Simulation summary

Ta2GeP [Pc, no. 7] | DFT-r2SCAN (remark: doubtful: the cell and its end members may not have kept one structure) | alloy formation enthalpy from the I41md parent compounds TaGe and TaP 17.35 meV per atom